Simulation summary

Hf$_2$Fe$_7$ (space group C2/m, #12)
functional: r²SCAN+DMFT at 600 K with a fixed double counting, paramagnetic
calculated paramagnetic-phase band gap from dynamical mean-field theory: 0.0 eV
largest equal-time local moment along one axis in DMFT: 2.16 μB
largest dynamically screened local magnetic moment along a single axis in the paramagnetic phase (DMFT): 1.32 μB